Task: estimate the r2SCAN result for NiAu in P4/nmm.
Answer: N(E_F) 0.67 per eV per atom

Q: What does SCAN give for BaMgBiH in P3m1 (remark: doubtful: it includes the strain energy of another functional's geometry)?
A: The ΔH_f is -0.8 eV atom⁻¹.

Task: estimate the HSE06 result for fluorine at the oxygen position in Mg6GeO8 in Fm-3m (atomic position 24e: 0.23, 0, 0).
Answer: (+1/-1) charge transition level above the VBM 5.24 eV and (+1/-1) charge transition level below the CBM 0.94 eV

Q: What does r²SCAN+rVV10 give for orthorhombic PdSi(111) on a cubic ScN(100) substrate?
A: The closest atomic contact across the interface is 1.76 angstrom and the interfacial dipole energy is 1.65 eV.

Task: estimate the r2SCAN result for Ca3Ga2P4 in Pnnm.
Answer: vibrational free energy at 50 K 38 meV atom⁻¹, vibrational free energy at 100 K 36 meV atom⁻¹, vibrational free energy at 200 K 21 meV atom⁻¹, vibrational free energy at 298 K -4 meV atom⁻¹, vibrational free energy at 600 K -121 meV atom⁻¹ and vibrational free energy at 1000 K -336 meV atom⁻¹

Task: estimate the r2SCAN result for Y2W2C3 in C2/m.
Answer: total DOS at the Fermi energy calculated with SOC 0.33 per eV per atom and cohesive energy including spin-orbit coupling 6.98 eV atom⁻¹

Q: What does r²SCAN+rVV10 with HSE06 band edges give for the ZrTe2–1L PdSe2 interface (remark: this method failed a lab check: a barrier's change between two contacts, against spectra)?
A: The barrier height Φ_Bn is 1.273 eV and the barrier height Φ_Bp is 0.972 eV.

Task: estimate the r²SCAN+rVV10 result for cubic ScPd3(111) on a hexagonal Ru(0001) substrate.
Answer: interface separation energy 4.51 J m-2, closest atomic contact across the interface 2.76 angstrom and contact potential difference Φ(ScPd3) − Φ(Ru) -0.550 eV

Task: estimate the r²SCAN with hybrid band edges result for GaN with an a-Ga0.8La0.2O1.5 overlayer (remark: a learned potential made the glass; this method failed a lab check: barrier for electrons).
Answer: electron injection barrier 0.932 eV

Q: What does r2SCAN give for ScGa(BO3)2 in R-3?
A: The theoretical band gap E_g is 5.0 eV.

Task: estimate the r2SCAN result for BaPbAl4O8 in Imm2.
Answer: theoretical minimum direct band gap with spin-orbit coupling 4.39 eV

Task: estimate the r2SCAN result for a PrRuSn(101) slab in Pnma (top layer Pr, then Sn, Pr and Ru).
Answer: direction-averaged surface stress (tensile positive) 1.0 N/m